First-principles data

formula  symmetry  theory  unit cell volume [Å³]  number of atoms in the cell
SnEuK$_{2}$I$_{6}$  No. 5  r²SCAN  953.0  20
VBiSiO$_{6}$  No. 7  r²SCAN+rVV10  967.7  72